## Hf2N in Pnnm
WC results
volume of the conventional unit cell (Z = 2): 90.89 Å³
volume per atom: 15.15 Å³

## gallium(III) antimonide (GaSb)
r²SCAN+D3(BJ) results
volume of the unit cell (Z = 4): 227.0 Å³

## CsRb2NiF5 in P4/mbm
PBE+U results
unit cell volume (Z = 2): 378.7 Å³

## InGaPAs in Cm
PET-OMAD-S (machine-learned potential) results
volume of the conventional unit cell (24 atoms): 577.3 Å³
volume per atom: 24.05 Å³

## beta-quartz silicon(IV) oxide
MACE-MPA-0 (machine-learned potential) results
conventional cell volume: 125.9 Å³
number of formula units Z: 3

## SnSSe in P6_3mc
DFT (LDA) results
unit cell volume: 137.5 Å³
number of atoms in the cell: 6

## IrPt in R-3m
DFT (r2SCAN) results
unit cell volume (hexagonal axes): 177.0 Å³
number of formula units Z: 6
volume per atom: 14.75 Å³

## Al2AsSb in Pmc21
DFT (PBEsol) results
cell volume: 207.7 Å³
number of formula units Z: 2

## copper thiogallate (CuGaS2) in Amm2
WC results
volume of the conventional unit cell: 599.6 Å³
number of formula units Z: 8

## tetraboron carbide (B4C) in Cm
hybrid DFT (HSE06) results
volume of the unit cell: 214.8 Å³
number of atoms in the cell: 30

## potassium copper telluride (KCuTe) in P4/nmm
r²SCAN+D3(BJ) results
unit cell volume (Z = 2): 157.2 Å³

## Ti-Ir-Ni-Al compound Ti3Ir2NiAl3 in P-62m
SevenNet-l3i5 (machine-learned potential) results
unit cell volume: 131.1 Å³
number of formula units Z: 1

## yttrium tungsten oxide (YWO4) in Cmmm
DFT (r2SCAN) results
conventional cell volume (12 atoms): 156.4 Å³

## C18H16N2S4 in P-1
HSE06+D3 results
unit-cell volume (40 atoms): 454.8 Å³
volume per atom: 11.37 Å³

## GeSc2Se2Te2 in R3m
rVV10 results
conventional cell volume (hexagonal axes): 571.2 Å³
number of formula units Z: 3

## V-Pd compound VPd in P4/mmm
PET-OMAD-S (machine-learned potential) results
unit cell volume (2 atoms): 27.19 Å³
volume per atom: 13.60 Å³

## Zr4TiPt in Amm2
EAM (force field) results
remark: doubtful: it relaxed to a cell whose proportions differ from the given one's by over 8%
unit cell volume: 252.5 Å³
number of formula units Z: 2

## InAl3BP5 in R3m
DFT (PBEsol) results
volume of the conventional unit cell (hexagonal axes, 30 atoms): 588.9 Å³

## zinc telluride (ZnTe) in P4_2/mnm
Stillinger-Weber (force field) results
cell volume: 250.6 Å³
number of formula units Z: 4
volume per atom: 31.33 Å³

## Mn-Ir compound Mn3Ir in P6_3/mmc
DFT (r2SCAN) results
unit cell volume (8 atoms): 113.0 Å³

## Au3In3S3Te2Se in Cm
hybrid DFT (HSE06) results
remark: doubtful: this method may have relaxed the cell to another structure than the given one
conventional cell volume: 715.3 Å³
number of formula units Z: 2
volume per atom: 29.81 Å³

## S in P3121
PET-MAD-S 1.6+D3(BJ) (machine-learned potential) results
volume of the unit cell (3 atoms): 74.73 Å³
volume per atom: 24.91 Å³

## nickel ruthenium antimonide (Ni3RuSb3) in P2_1/c
r²SCAN+rVV10 results
volume of the unit cell (56 atoms): 905.0 Å³
volume per atom: 16.16 Å³

## strontium metatantalate (SrTa2O6) in C2/m
OFR2 results
cell volume V: 262.8 Å³
number of formula units Z: 2
volume per atom: 14.60 Å³